{"formula": "intermetallic IrAg7", "sg": "Fm-3m, no. 225", "xc": "HSE06", "volume [Å3/atom]": 17.0}
{"formula": "lanthanum yttrium telluride LaYTe2", "sg": "R3m, no. 160", "xc": "r2SCAN+rVV10", "main component Vzz of the EFG tensor at La [×10²¹ V/m²]": -2.03, "asymmetry parameter η of the La EFG tensor": 0.00, "La quadrupolar coupling magnitude [MHz]": 10.1, "position of the highest-frequency peak in the lanthanum NQR spectrum [MHz]": 2.17, "main component Vzz of the EFG tensor at Y [×10²¹ V/m²]": -1.61, "asymmetry parameter η of the Y EFG tensor": 0.00}
{"formula": "lanthanum yttrium hafnium nitride La2YHfN4", "sg": "P2/m, no. 10", "xc": "r2SCAN", "single-crystal elastic constant C11 [GPa]": 303, "single-crystal elastic constant C12 [GPa]": 87.7, "single-crystal elastic constant C13 [GPa]": 105, "single-crystal elastic constant C22 [GPa]": 294, "single-crystal elastic constant C23 [GPa]": 109, "single-crystal elastic constant C33 [GPa]": 343}
{"formula": "CaBaPI", "sg": "R3m, no. 160", "xc": "r2SCAN+SOC", "hole-band spin splitting [meV]": 0.00, "conduction-band spin splitting Δc [meV]": 0.00}
{"formula": "Cu4Zn2Si2Se5S3", "sg": "P1", "xc": "TM", "remark": "doubtful: it includes the strain energy of another functional's geometry", "formation energy [eV atom⁻¹]": -0.39}
{"formula": "Pb4Te3I2", "sg": "C2/m, no. 12", "xc": "r2SCAN shifted to the HSE06 gap+SOC", "real part of the refractive index for E ∥ b at 589 nm": 4.08, "principal refractive index at 589 nm (5° from a)": 4.01, "589 nm index of refraction with vibration direction nearly normal to (001)": 4.56}
{"formula": "cesium bismuth telluride Cs5Bi2Te5", "sg": "C2/m, no. 12", "xc": "r2SCAN+rVV10", "nearest-neighbour bond length d(Bi–Te) [Å]": 2.90, "nearest-neighbour bond length d(Cs–Te) [Å]": 3.70}
{"formula": "VBO4", "sg": "I-4, no. 82", "case": "temperature: 300", "xc": "Boltzmann equation in PET-MAD, on a structure that the potential relaxed and DFT didn't", "MLIP-BTE fraction of phonon thermal conductivity arising from intermode tunneling at 300 K [%]": 4.73, "four-phonon scattering fraction for heat-carrying phonons at 300 K (BTE, MLIP) [%]": 28.4, "cutoff MFP giving half of the total lattice thermal conductivity at 300 K by the BTE with a machine-learned force field [nm]": 10.7}
{"formula": "RaMnAs2O8", "sg": "C2/m, no. 12", "xc": "HSE06", "maximum absolute site-projected moment within Mn spheres [Bohr magnetons]": 2.59}
{"formula": "intermetallic Pr3Os", "sg": "Pnma, no. 62", "xc": "r2SCAN", "G-modulus [GPa]": 18, "elastic modulus (E) [GPa]": 48}
{"formula": "tantalum vanadium fluoride Ta2VF12", "sg": "P-1, no. 2", "case": "(001) face, outermost layer F, subsurface F, F and Ta, from the bulk band edges", "xc": "r2SCAN+U+rVV10", "conduction band minimum below the vacuum level [eV]": 3.99}
{"formula": "barium monofluorophosphate", "sg": "P21/c, no. 14", "xc": "r2SCAN", "remark": "without LO-TO splitting", "top zone-centre optical mode [cm^-1]": 1202}
{"formula": "intermetallic SrPt2CuGa", "sg": "I-4m2, no. 119", "xc": "r2SCAN", "volume [Å3/atom]": 19.4}
{"formula": "Tl3BrF2", "sg": "P21/m, no. 11", "xc": "r2SCAN+rVV10", "single-crystal elastic constant C46 [GPa]": 0.2}
{"formula": "calcium scandium oxide Ca3Sc4O9", "sg": "R3, no. 146", "xc": "SevenNet-0+D3(BJ) (machine-learned potential)", "formation energy [eV atom⁻¹]": -3.42}
{"formula": "intermetallic Rh2CoGa", "sg": "Fm-3m, no. 225", "xc": "r2SCAN+SOC", "Rh orbital moment for magnetization along the a axis [Bohr magnetons]": 0.019, "Co orbital moment for magnetization along the a axis [Bohr magnetons]": 0.112}